First-principles data

Formula  Space group  Method  Remark  Pugh's ratio B/G  Longitudinal elastic wave velocity (v$_{l}$) [km s⁻¹]  Transverse acoustic velocity [km s⁻¹]  Average speed of sound [km s⁻¹]  Debye temp. [K]  Minimal lattice thermal conductivity (k$_{min}$) [W m⁻¹ K⁻¹]
orthorhombic Sr$_{2}$AlTiS$_{5}$  Cmc2$_{1}$  r²SCAN  -  1.73  5.26  3.01  3.34  353  0.79
triclinic Fe$_{2}$Co$_{5}$  P-1  r²SCAN  metallic, and in good metals electrons carry most of the heat  1.85  6.33  3.55  3.95  525  1.5